Computed values

Within PBEsol, titanium dioxide [Fd-3m, #227] is found to have a unit cell volume (Z = 8) of 580.9 Å³.
Within WC, the Nb-Pt-Cu compound NbPtCu4 [F-43m, #216] is found to have a unit-cell volume (24 atoms) of 305.9 Å³.
Within r2SCAN, PbGeTe2 [R3m, #160] is found to have a unit cell volume (hexagonal axes) of 375.6 Å³ and a number of formula units Z of 3.
Within r²SCAN+rVV10, NaIn7Te4Se16 [I-4] is found to have a unit-cell volume of 1586 Å³ and a number of atoms in the cell of 56.
molybdenum tribromide [R-3c, #167] was studied in mBEEF (remark: not the ground state), where its conventional cell volume (hexagonal axes) equals 673.7 Å³, its number of formula units Z equals 6 and its volume per atom equals 28.07 Å³.
Cs2CaCd2S4 [C2/m] was studied in WC, where its volume of the unit cell (18 atoms) equals 507.1 Å³.
SrZnSbF [P4/nmm, #129] was studied in PBE+D4, where its cell volume equals 174.8 Å³ and its number of formula units Z equals 2.
AgGeO3 [Pmma, #51] was studied in r²SCAN+rVV10, where its volume of the conventional unit cell equals 127.7 Å³ and its number of atoms in the cell equals 10.